LaMg3Si2 (C2/m)
functional: r2SCAN
⟨q_Bader⟩(La): 1.41 e
⟨q_Bader⟩(Mg): 1.43 e
⟨q_Bader⟩(Si): -2.85 e

β-gallium oxide, substitutional Mg impurity at the Ga site next to a substitutional Be impurity at the Ga site
functional: HSE06
remark: the host may rearrange around Be_Ga–Mg_Ga(+1)
ε(+1/0) − E_v: 0.59 eV
E_c − ε(+1/0): 3.59 eV

orthorhombic Ni2O3Sr (Cmmm)
functional: WC
DOS within ~0.2 eV of E_F: 0.660 states/eV per atom
spin polarization P close to the Fermi level: -33.28 %
largest single-site spin moment (m_max): 0.298 μB

monoclinic P3Ru6Si (P21/m)
functional: r2SCAN
average Bader volume of Ru: 15.0 Å^3
average Bader volume of Si: 10.8 Å^3
average Bader volume of P: 12.2 Å^3

monoclinic F12MgTl2V3 (C2/m)
functional: HSE06
calculated single-spin-channel band gap: 6.79 eV

cubic Co4IrTi (F-43m)
functional: r2SCAN
principal EFG component V_zz at the Ti site: 0.00 ×10²¹ V/m²
principal EFG component V_zz at the Co site: -4.74 ×10²¹ V/m²
asymmetry parameter of the electric field gradient at Co: 0.00
size of the Co NMR quadrupolar coupling C_Q: 48.1 MHz
max. NQR freq. (Co): 10.3 MHz
principal EFG component V_zz at the Ir site: 0.00 ×10²¹ V/m²

monoclinic Li2PbO3 (lithium metaplumbate) (C2/c), n-type carriers
functional: r2SCAN + spin-orbit coupling
largest ratio of power factor to scattering time at 300 K: 2.6 ×10¹⁰ W/(m K² s)
largest ratio of power factor to scattering time at 600 K: 7.0 ×10¹⁰ W/(m K² s)
largest ratio of power factor to scattering time at 900 K: 12 ×10¹⁰ W/(m K² s)

Ti2Ge3Si (C2), (110) surface
functional: r2SCAN
surface energy: 1.43 J/m²

Ca3Pt2Ag (P4/mmm)
functional: r2SCAN
Fermi-level density of states: 0.27 per eV per atom

ZrO2 (Pca21), Cr on Zr's site
functional: r2SCAN, against HSE06's band edges
donor CTL below the CB minimum: 3.97 eV
acceptor level position above E_v: 2.08 eV
ionization energy of the deepest defect level, measured from the nearer band edge: 2.08 eV

monoclinic CsTiCl3 (cesium titanium trichloride) (C2/m)
functional: r2SCAN+U+rVV10
pressure coefficient of the band gap dE_g/dP: -80.1 meV/GPa
calculated dE_g/d ln V: 1.62 eV
calculated a_V (lowest direct gap): 1.49 eV
slope of ln(magnetic moment) vs. ln(volume): 0.10
bulk modulus −V(∂P/∂V): 20.2 GPa

orthorhombic GaRbTe (Cmcm)
functional: r2SCAN+rVV10
mean atomic volume: 34.1 Å3/atom